Computed values

Q: What does r²SCAN give for Fe5Co3 [Im-3m]?
A: The shear modulus is 122 GPa and the Young's modulus is 306 GPa.

Q: What does r²SCAN give for Ba3Ga4Zn2 [P-6m2, hexagonal]?
A: The shear modulus is 19.9 GPa, the Young's modulus is 51.0 GPa, the Poisson ratio is 0.28, the density is 5.28 g/cm³, the hydrostatic bulk modulus is 38.5 GPa and the universal anisotropy index is 0.25.

Task: estimate the r²SCAN result for Fe14GaMn [Cmmm, orthorhombic].
Answer: shear modulus 53 GPa

Task: estimate the r²SCAN result for Cu2P3Sc2 [C2/m, monoclinic].
Answer: shear modulus 63.5 GPa, Young's modulus 160 GPa, Poisson ratio 0.26, density 4.63 g/cm³, hydrostatic bulk modulus 110 GPa and universal anisotropy index 0.43

Q: What does r²SCAN give for SZr2 [P63/mmc, hexagonal]?
A: The shear modulus is 67 GPa and the Young's modulus is 172 GPa.

Q: What does r²SCAN+U give for Mg4Ni3Mn5O16 [P2/m]?
A: The shear modulus is 85 GPa and the Young's modulus is 212 GPa.

Q: What does r²SCAN give for AlIrMg2 [P63/mmc, hexagonal]?
A: The shear modulus is 45 GPa and the Young's modulus is 118 GPa.

Task: estimate the r²SCAN+U result for PdCrO2 [R-3m].
Answer: shear modulus 73.0 GPa, Young's modulus 194 GPa, Poisson ratio 0.33, density 7.04 g/cm³, hydrostatic bulk modulus 177 GPa and universal anisotropy index 1.3